Computed values

compound & space group & method & volume per atom [Å³/atom] \\
\hline
VSb$_3$(PO$_4$)$_4$ & Pm, monoclinic & r2SCAN+U & 13.4 \\